1. Ag2CdSnTe4 [I-42m]: HSE06 with spin–orbit coupling σ/τ at zero doping and T = 300 K 0.00045 ×10¹⁸ per Ω m s, σ/τ at zero doping and T = 600 K 0.053 ×10¹⁸ per Ω m s, σ/τ at zero doping and T = 900 K 0.34 ×10¹⁸ per Ω m s
2. Mn2FeF6 [P42/mnm]: r2SCAN+U density 4.01 g/cc, signed distance to the hull of all other phases (positive above) 2 meV atom⁻¹
3. Ca6ZnGa3 [P21/m]: DFT-r2SCAN electron occupation of the 3d subshell per zinc atom 10, normalized first moment of the occupied Zn 3d projected density of states about E_F -7.23 eV, electron occupation of the 4s subshell per gallium atom 1.6, normalized first moment of the occupied Ga 4s projected density of states about E_F -5.81 eV, electron occupation of the 4p subshell per gallium atom 3.1, normalized first moment of the occupied Ga 4p projected density of states about E_F -1.41 eV
4. LaMn3Rh4O12 [Im-3]: r2SCAN+U average electron effective mass 1.10 m_e
5. Y3LuAl4 [Im-3m]: DFT-r2SCAN density 4.982 g/cc, mean nearest-neighbour (NN) spacing 3.098 Å, lattice parameter along the a axis 7.155 Å, mean separation ⟨d⟩ between yttrium and its 8 closest neighbors 3.098 Å, mean separation ⟨d⟩ between lutetium and its 8 closest neighbors 3.098 Å
6. La3O2N [Fddd]: DFT-r2SCAN light transmittance τ_v of a 10 nm layer 90 %, hyperbolic bandwidth 0.00 eV, average interband contribution to Im(ε) in the 800–2500 nm range 1.4
7. Ti3O5 [C2/m]: r2SCAN+U magnetization M 0.00 μB/atom
8. ZrTi2NiPd3As4 [Pm]: DFT-r2SCAN (remark: metallic, and in good metals electrons carry most of the heat) Pugh's ductility index (B/G) 2.50, longitudinal elastic wave velocity (v_l) 5.19 km/s, transverse sound velocity 2.65 km/s, mean acoustic wave velocity 2.97 km/s, characteristic Debye temperature Θ 346 K, amorphous limit of the lattice thermal conductivity 0.90 W m-1 K-1
9. AgZn7Ga4 [P-3m1]: DFT-r2SCAN ħω_p (intraband, unscreened) 8.55 eV, minimum Drude plasma frequency over polarization directions 6.40 eV, energy of the lowest plasmon mode 12.39 eV, Q_LSP (−ε′/ε″) at 633 nm 1.6, solar absorptance of an opaque sample 14 %, light transmittance τ_v of a 10 nm layer 12 %
10. Pb2SnO6 [C2/c]: DFT-HSE06 calculated energy band gap 0.65 eV
11. BaAg5 (10-10) [P6/mmm] deposited on Gd2BiO2 (103) [I4/mmm]: r2SCAN+rVV10 work of separation W_sep 1.04 J m⁻², smallest cross-interface atomic separation 2.44 Å, contact potential V_c 0.536 eV
12. beta-Ga2O3 [C2/m], Si substituting for Ga complexed with N substituting for O: DFT-HSE06 (remark: N_O–Si_Ga(+5) is lower with its parts further apart; N_O–Si_Ga(+5) has rearranged away from the named sites; the host may rearrange around N_O–Si_Ga(+5); N_O–Si_Ga(+5) may not be converged) pair binding energy (isolated defects minus complex) for N_O^+4 + Si_Ga^+1 → (N_O–Si_Ga)^+5 -1.62 eV
13. Y8Cu7MgO20 [P1]: r2SCAN+U heat of formation -2.65 eV atom⁻¹
14. ErRh3Si2 [Imma]: DFT-r2SCAN imaginary part of the dielectric constant due to interband transitions at 3 eV 11, imaginary part of the dielectric constant due to interband transitions at 5 eV 8.3
15. PbCdSe2 [P63mc]: DFT (LDA) average electron effective mass 0.24 m_e
16. LaRhO3 [Pnma], Cl on O's site, site 8d at 0.2 0.55 0.7: r2SCAN with HSE06 band edges (+1/0) level relative to the valence band maximum 1.64 eV, (+1/0) level's depth below the conduction band minimum 0.49 eV